Computed values

crystal	symmetry	case	method	result
NdCrGeO5	Pbam	temperature: 300	Boltzmann equation in PET-OMat, on a structure that the potential relaxed and DFT didn't	mean ratio of phonon linewidth to phonon frequency at 300 K from the Boltzmann equation with MLIP force constants 1.52 %; relative coherence contribution to the lattice thermal conductivity at 300 K (BTE, machine-learned potential) 6.98 %; 4-phonon scattering normalised by total scattering for heat-transporting modes at 300 K (phonon Boltzmann equation, MLFF) 3.0 %; cutoff MFP giving half of the total lattice thermal conductivity at 300 K by the BTE with a machine-learned force field 47.0 nm
CsPbVO4	P212121	temperature: 300	Boltzmann equation in PET-MAD, on a structure that the potential relaxed and DFT didn't	mean ratio of phonon linewidth to phonon frequency at 300 K from the Boltzmann equation with MLIP force constants 12.12 %
Rb2WSeO6	P213	temperature: 300	Boltzmann equation in PET-OMat, on a structure that the potential relaxed and DFT didn't	mean ratio of phonon linewidth to phonon frequency at 300 K from the Boltzmann equation with MLIP force constants 15.10 %